Simulation summary

formula; space group; system; theory; force from third-order IFCs as % of that from second-order IFCs at classical thermal displacements; four-phonon share of heat-carrying phonon scattering in per cent; wave-like tunneling share of κL in percent
Sr2Bi2O2S3; #12; at T = 300 K; r²SCAN; 19; 13; 15
α-pentatantalum trisilicide; #140; at T = 600 K; r²SCAN; 16; 7; 4
strontium orthogermanate; #139; at T = 600 K; r²SCAN; 20; 9; 10
Ca3BCNCl2; Pnma; at 600 K; r²SCAN; 24; 20; 27
SrCaZnAs2; #36; at T = 600 K; r2SCAN+rVV10; 26; 13; 17
Ge2B2O5; #1; at T = 600 K; r²SCAN; 17; 17; 38
Ba2MgTeO6; #225; at T = 300 K; r²SCAN; 15; 6; 3
MgZnCoF6; #163; at T = 300 K; r2SCAN+U; 21; 6; 9
ordered ZnSe0.75S0.25; #215; at T = 300 K; r²SCAN; 20; 14; 2
chalcopyrite copper aluminium disulphide; -; at T = 600 K; r²SCAN; 28; 27; 7
Gd2CuO4; Cmce; at 600 K; r²SCAN; 22; 20; 16
BeCdSn2P4; #82; at T = 300 K; r²SCAN; 17; 8; 0.00
NaVO2F2; #4; at T = 300 K; r²SCAN; 17; 17; 20
FeTa2S6; #8; at T = 600 K; r2SCAN+rVV10; 19; 4; 1
ZnMnF6; #163; at T = 300 K; r2SCAN+U; 17; 9; 8
IrSiSe; P21/c; at 300 K; r²SCAN; 12; 2; 0.00